First-principles data

Calculations on cesium hydroxide in Cmc21 with DFT-PBEsol yield a cell volume (Z = 4) of 209.8 Å³. With DFT-r2SCAN, we obtain for Al2SrH2 in P-3m1 a cell volume of 84.40 Å³ and a number of atoms in the cell of 5. Calculations on AgY in P63/mmc with DFT-HSE06 yield a cell volume (4 atoms) of 109.3 Å³ and a volume per atom of 27.33 Å³. Calculations on AlZn2CuSe4 in I-42m with DFT-r2SCAN yield a cell volume of 354.7 Å³ and a number of atoms in the cell of 16. Calculations on MoCo3Ge4 in R3 with MACE-MPA-0 (machine-learned potential) yield a cell volume (hexagonal axes) of 320.1 Å³ and a number of formula units Z of 3. Calculations on GeSi5C5Sn in Cm with MACE-MPA-0 (machine-learned potential) yield a cell volume of 313.5 Å³, a number of atoms in the cell of 24 and a volume per atom of 13.06 Å³. Calculations on Ga3InAs4 in Amm2 with GFN1-xTB (tight binding) yield a cell volume of 411.4 Å³ and a number of formula units Z of 2. With LAK, we obtain for ordered Mg0.75Zn0.25S in P4/mmm a cell volume (8 atoms) of 139.6 Å³. Calculations on Ni33Cs2Ge15 in P4/mmm with r²SCAN+rVV10 yield a cell volume (50 atoms) of 654.5 Å³. Calculations on n = 2 Ruddlesden–Popper Ti2Sr3O7 with PET-OMat-S (machine-learned potential) yield a cell volume (Z = 2) of 318.1 Å³. With r²SCAN+rVV10, we obtain for kesterite-type copper zinc silicon sulfide a cell volume (Z = 2) of 283.4 Å³. Calculations on ULiNaCl6 in P-31c with r²SCAN+U yield a cell volume (Z = 2) of 473.9 Å³. Calculations on AgAuScY in F-43m with DFT (LDA) yield a cell volume of 322.8 Å³ and a number of formula units Z of 4. Calculations on AlGa3BAs5 in R3m with GFN1-xTB (tight binding) yield a cell volume (hexagonal axes, Z = 3) of 639.2 Å³. With DFT-r2SCAN, we obtain for Li2SrSiSSe3 in Cm a cell volume (Z = 2) of 366.5 Å³ and a volume per atom of 22.90 Å³. Calculations on NbLuRa2O6 in Fm-3m with DFT-r2SCAN yield a cell volume of 607.6 Å³ and a number of atoms in the cell of 40. Calculations on TaHf in Cmmm with DFT-PBE yield a cell volume (Z = 2) of 79.89 Å³. Calculations on Ir7Zr in Fm-3m with PET-OMat-S (machine-learned potential) yield a cell volume (32 atoms) of 482.9 Å³ and a volume per atom of 15.09 Å³. With DFT-PBEsol, we obtain for Al2Ga3InAs6 in Pmm2 a cell volume of 283.7 Å³ and a number of atoms in the cell of 12. With DFT-PBE, we obtain for rock-salt calcium selenide in Fm-3m a cell volume of 211.5 Å³ and a number of atoms in the cell of 8. With DFT-HSE06, we obtain for PtHf2Ge in P21/m a cell volume of 151.8 Å³ and a number of formula units Z of 2. With DFT (LDA), we obtain for TiVGe2 in P-6m2 a cell volume (4 atoms) of 57.82 Å³ and a volume per atom of 14.45 Å³. With DFT-PBEsol, we obtain for AgRu in P3m1 a cell volume of 89.65 Å³ and a number of formula units Z of 3. With PET-OMat-S (machine-learned potential), we obtain for ordered Hf0.5Zr0.5V3Ge2 in Amm2 a cell volume (24 atoms) of 373.6 Å³.